First-principles data

We ran PET-OMat-S (machine-learned potential) on the Mg-Nd-Co-Cd compound MgNd2CoCd in No. 123 and found that its volume of the conventional unit cell is 136.9 Å³ and its number of atoms in the cell is 5.

We ran vdW-DF3-opt2 on InOCl in No. 59 and found that its volume of the conventional unit cell is 117.5 Å³ and its number of atoms in the cell is 6.

When AlBNSb in P3m1 is calculated with DFT-r2SCAN, the volume of the conventional unit cell is 58.10 Å³, the number of formula units Z is 1 and the volume per atom is 14.52 Å³.

When the Cu-Au compound CuAu3 in No. 194 is calculated with PET-MAD-S 1.6 (machine-learned potential), the volume of the unit cell (8 atoms) is 130.7 Å³.

We ran vdW-DF-cx on YSi2 (yttrium silicide) in No. 191 and found that its unit cell volume (3 atoms) is 56.84 Å³.

When ScCdGa in P-6m2 is calculated with DFT (LDA), the unit-cell volume is 54.74 Å³ and the number of formula units Z is 1.

When Mg2Hf2GeO8 in No. 5 is calculated with DFT-r2SCAN, the unit cell volume (26 atoms) is 309.0 Å³.

We ran DFT (LDA) on the Sr-Mg-La compound SrMg2La in No. 123 and found that its conventional cell volume (Z = 1) is 124.2 Å³.

We ran DFT-PBEsol on Rb2ThAu2Se4 (rubidium thorium gold selenide) in No. 12 and found that its unit cell volume is 499.2 Å³, its number of atoms in the cell is 18 and its volume per atom is 27.73 Å³.

We ran DFT-r2SCAN on Cu3PO4 in No. 164 and found that its cell volume V is 181.8 Å³ and its number of formula units Z is 2.

We ran DFT-HSE06 on Sc2HfN2 (scandium hafnium nitride) in No. 71 and found that its unit cell volume is 138.7 Å³ and its number of formula units Z is 2.

We ran r2SCAN+rVV10 on Cs2Sn(NH2)6 in No. 147 and found that its volume of the unit cell (21 atoms) is 227.0 Å³.

When ordered Ge0.5Sn0.5O2 in No. 9 is calculated with SevenNet-l3i5 (machine-learned potential), the cell volume V (24 atoms) is 472.8 Å³.

We ran DFT-PBEsol on Ga4Al3N4As3 in Cm and found that its unit cell volume (28 atoms) is 422.6 Å³ and its volume per atom is 15.09 Å³.

When InGa2 in I4/mmm is calculated with DFT (LDA), the unit cell volume (6 atoms) is 120.3 Å³.

We ran DFT-r2SCAN on HfTi2N3 (hafnium titanium nitride) in No. 164 and found that its volume of the conventional unit cell is 61.43 Å³, its number of formula units Z is 1 and its volume per atom is 10.24 Å³.

We ran r2SCAN+U+rVV10 on Tl4CrBr7 in C2/m and found that its volume of the conventional unit cell is 756.2 Å³ and its number of atoms in the cell is 24.

When TiAlAs2 in P-4m2 is calculated with DFT-PBE, the conventional cell volume (4 atoms) is 97.11 Å³ and the volume per atom is 24.28 Å³.

When ordered Ga0.4Al0.6Sb0.4As0.6 in No. 8 is calculated with PET-OMat-S (machine-learned potential), the conventional cell volume (20 atoms) is 520.1 Å³.

When K2CeAg2S4 (potassium cerium silver sulfide) in No. 12 is calculated with r2SCAN+rVV10, the conventional cell volume (Z = 2) is 432.2 Å³.

We ran DFT-PBEsol on the Sc-Pt-Pd compound Sc2PtPd in No. 225 and found that its volume of the unit cell (Z = 4) is 277.4 Å³ and its volume per atom is 17.34 Å³.

When Pd2AsTe in No. 14 is calculated with DFT-r2SCAN, the unit-cell volume is 315.4 Å³, the number of atoms in the cell is 16 and the volume per atom is 19.71 Å³.

We ran EAM (force field) on the Fe-Co-Ni compound Fe6Co5Ni in No. 47 and found that its unit-cell volume is 136.8 Å³ and its number of formula units Z is 1.

When the Mn-Fe-Co-Pt compound MnFeCo3Pt3 in No. 99 is calculated with DFT-PBEsol, the volume of the conventional unit cell is 100.8 Å³ and the number of atoms in the cell is 8.